Computed values

formula, system, method, energy barrier for 3D migration [eV]
hexagonal Mg3BN3, "V_Mg migration, ion charge: 2, path: the easiest that leads in all three directions", r²SCAN on a learned potential's paths, 3.06